the a-Hf0.5Sc0.5O1.07N0.46/GaN interface was studied in r2SCAN with hybrid band edges (remark: a learned potential made the glass; this method failed a lab check: barrier for electrons), where its conduction band offset (insulator relative to the semiconductor) equals 1.235 eV. Within DFT-LDA, Mn2Rh3Ge (P-3m1) (at 6 GPa) is found to have a net spin moment of 1.5 μB/atom.